Calculated properties

r2SCAN meta-GGA predicts that orthorhombic BPd2Pt (#62) has a density of 12.69 g/cm³, an energy above competing phases of 62 meV/atom, a cohesive energy of 5.25 eV/atom and a states at Fermi level of 0.32 per eV per atom. r2SCAN meta-GGA predicts that rhombohedral Bi6O12W (#148) has a shear modulus of 28.0 GPa, a Young's modulus of 73.8 GPa, a Poisson ratio of 0.32, a density of 9.19 g/cm³, a hydrostatic bulk modulus of 65.1 GPa and a universal anisotropy index of 3.3.